First-principles data

Task: estimate the r2SCAN with HSE06 band edges result for Li on Mg's site in MgCoBO4 [Pnma].
Answer: unpaired electrons (charge 0) 1 and unpaired electrons (charge -1) 0.00